PBEsol+DMFT gives Fe$_{2}$CoNiGe$_{8}$ in Immm, #71 ((010) plane strained biaxially by -1.6%) an electronic heat capacity coefficient γ of 22.24 mJ/(mol K²).
PBEsol+DMFT predicts that Fe$_{5}$W$_{3}$B$_{8}$ in C2, #5 has an electronic heat capacity coefficient γ of 137.66 mJ/(mol K²).
PBEsol+DMFT predicts that Hf$_{3}$Mn$_{2}$In in Cmmm, #65 has an electronic heat capacity coefficient γ of 16.344 mJ/(mol K²).
PBEsol+DMFT predicts that TaCoIrAl in Pmmm, #47 has an electronic heat capacity coefficient γ of 13.780 mJ/(mol K²).
PBEsol+DMFT predicts that Co$_{3}$Pt in Pm-3m, #221 has an electronic heat capacity coefficient γ of 80.76 mJ/(mol K²).
PBEsol+DMFT predicts that ErNi2Ge2 in I4/mmm has an electronic heat capacity coefficient γ of 8.640 mJ/(mol K²).
PBEsol+DMFT gives HfZrVS$_{6}$ in R3, #146 (lattice fixed to that of HfZrVSe$_{6}$) an electronic heat capacity coefficient γ of 68.571 mJ/(mol K²).
PBEsol+DMFT gives MgTi in Cmme, #67 an electronic heat capacity coefficient γ of 3.320 mJ/(mol K²).